DFT results

compound; space group; case; functional; remark; ΔE_sub [eV]
cubic intermetallic LaScAl2; Fm-3m; Ti_Sc, 1 in 8; r2SCAN meta-GGA; doubtful; 1.1
akimotoite (MgSiO3); R-3; Sb_Mg, 1 in 14; SevenNet-0+D3(BJ) (machine-learned potential); -; 6.6
D022 VPd3; -; Au_Pd (site 1 of 2), 1 in 24; DFT (PBEsol); doubtful; 0.1